Computed values

Formula  Space group  Case  Method  Result
TiMo3S6Te2  P3m1  +1.6% biaxial strain in the (0001) plane, other dimensions held  rev-vdW-DF2  density of states within about 0.4 eV of the Fermi level 0.252 states/eV per atom; energy relative to the unstrained cell 6.324 meV/atom; mean in-plane stress, positive in tension 3.311 GPa
orthorhombic Ba₂AgIn₇ intermetallic  C222  -  HSE06  density of states within about 0.4 eV of the Fermi level 0.323 states/eV per atom
orthorhombic barium iridium oxide (BaIrO₂)  Cmcm  -  PBEsol  density of states within about 0.4 eV of the Fermi level 0.329 states/eV per atom
trigonal ruthenium cobalt lead oxide (RuCoPbO₆)  P312  -  optB88-vdW  density of states within about 0.4 eV of the Fermi level 0.556 states/eV per atom; spin polarisation near the Fermi level 13.91 %; largest spin moment on one atom 0.673 μB
trigonal strontium yttrium platinum phosphide (SrYPt₂P₂)  P-3m1  V_Y⁰, 24-atom cell  vdW-DF-cx  density of states within about 0.4 eV of the Fermi level 0.544 states/eV per atom
orthorhombic tantalum boride (Ta₃B₄)  Immm  -  PBEsol  density of states within about 0.4 eV of the Fermi level 0.267 states/eV per atom
Ti6Pb2O  P-3m1  Sn substituting for Pb, 1 in 6  HSE06  density of states within about 0.4 eV of the Fermi level 0.605 states/eV per atom
tetragonal PdZn₃ intermetallic  I4/mmm  V_Zn⁰ (site 1 of 2), 36-atom cell  r²SCAN+D3(BJ)  density of states within about 0.4 eV of the Fermi level 0.251 states/eV per atom
D022 NbAl3  I4/mmm  -  r²SCAN  density of states within about 0.4 eV of the Fermi level 0.161 states/eV per atom
tetragonal Rh₄Ni intermetallic  I4/mmm  -  LAK  density of states within about 0.4 eV of the Fermi level 1.399 states/eV per atom
SrNbO3  I4/mcm  -  HISS  density of states within about 0.4 eV of the Fermi level 0.212 states/eV per atom
TiAl3-type InPd₃  -  Co_Pd (site 1 of 2), 1 in 24  PBEsol  density of states within about 0.4 eV of the Fermi level 0.597 states/eV per atom; spin polarisation near the Fermi level -19.90 %; net spin moment of the cell 2.206 μB; largest spin moment on one atom 1.921 μB
Sr2Ge3Se8  C2/m  at 1 GPa  PBEsol  density of states within about 0.4 eV of the Fermi level 0.322 states/eV per atom
rhombohedral CdGeP₂  R3m  -  AM05  density of states within about 0.4 eV of the Fermi level 0.253 states/eV per atom
trigonal As₃Ca₃Cu₆P₂Sb  P31m  -  PBEsol  density of states within about 0.4 eV of the Fermi level 0.587 states/eV per atom; energy of mixing from CaCu2AsSb and CaCu2AsP in the P3m1 structure 1.14 meV/atom
trigonal CN₅V₂W₄  P3m1  -  SCAN  density of states within about 0.4 eV of the Fermi level 0.526 states/eV per atom